r²SCAN predicts that rock-salt CsF (space group Fm-3m) has a unit cell volume (Z = 4) of 217.3 Å³.
r²SCAN+rVV10 predicts that Ag₆Br₁₂Rh (space group R-3) has a unit cell volume (hexagonal axes, 57 atoms) of 1491 Å³.
r²SCAN gives Al₆PtSr (space group P4/mmm) a unit cell volume of 159.8 Å³ and a number of atoms in the cell of 8.
r²SCAN+rVV10 predicts that Ba₆NOP₂ (space group C2/m) has a unit cell volume of 588.6 Å³, a number of atoms in the cell of 20 and a volume per atom of 29.43 Å³.
r²SCAN gives CuGe4P3 (space group Pmm2) a unit cell volume of 160.3 Å³, a number of formula units Z of 1 and a volume per atom of 20.04 Å³.
r²SCAN predicts that Co2Si (space group P-62m) has a unit cell volume of 99.54 Å³ and a number of atoms in the cell of 9.
r²SCAN predicts that N₂OZr₈ (space group C2/m) has a unit cell volume (Z = 2) of 388.1 Å³.
r²SCAN predicts that Tutton salt Rb₂Zn(SO₄)₂·6H₂O has a unit cell volume (62 atoms) of 678.9 Å³.
HISS predicts that CoPtNiGa (space group P4/nmm) (remark: doubtful) has a unit cell volume (8 atoms) of 105.1 Å³.
r²SCAN gives CdPaPuO6 (space group P42nm) a unit cell volume (18 atoms) of 267.5 Å³.
PET-OMat-S (machine-learned potential) gives rutile O₂Sn a unit cell volume (6 atoms) of 75.76 Å³.
r²SCAN+U+rVV10 gives H₆I₂MnN₂ (space group C2/m) a unit cell volume of 332.2 Å³, a number of formula units Z of 2 and a volume per atom of 15.10 Å³.
GGA-PBEsol predicts that Al₅As₂N₂P (space group R3m) has a unit cell volume (hexagonal axes, Z = 3) of 507.6 Å³.
GGA-PBEsol gives YMoN3 (space group P21/m) a unit cell volume (10 atoms) of 151.0 Å³.
r²SCAN+U predicts that As₂CsMoO₈ (space group P-1) has a unit cell volume (12 atoms) of 208.4 Å³ and a volume per atom of 17.37 Å³.
r²SCAN+rVV10 predicts that O₉Sr₆Y₂ (space group P-3m1) has a unit cell volume (17 atoms) of 271.0 Å³.